Computed values

According to N12, Ca2Co3O8 in C2/m (remark: other calculations of this phase find no net moment) has a magnetic moment per formula unit of 3.00 μB.

At the r²SCAN level, Au2CrF7Mg in Imma (remark: another spin order may be lower) shows a magnetic moment per formula unit of 3.00 μB.

At the r²SCAN level, AcAlPt in P213 shows a magnetic moment per formula unit of 0.00 μB.

According to GGA-PBE, Mo5P3S2 in P-6m2 has a magnetic moment per formula unit of 0.00 μB.

At the revPBE level, BrCrMgP in Pmm2 (remark: another spin order may be lower) shows a magnetic moment per formula unit of 4.0 μB.

According to r2SCAN+rVV10, Ag2Br6Zr in C2/m has a magnetic moment per formula unit of 0.00 μB.

At the r²SCAN level, topaz (Al2F2O4Si) shows a magnetic moment per formula unit of 0.00 μB.

At the r2SCAN+D4 level, Cl4Te4Zr in Cm shows a magnetic moment per formula unit of 0.00 μB.